Calculated properties

HSE06 predicts that the (001) facet of La₂GaTe [Cmcm, No. 63] (13.1 Å film) (remark: doubtful: it includes the strain energy of another functional's geometry) has a surface energy of 0.9 J/m².
PBEsol predicts that the (114) facet of InGe₂Sb [I4̄2d, No. 122] has a surface energy of 0.6 J/m².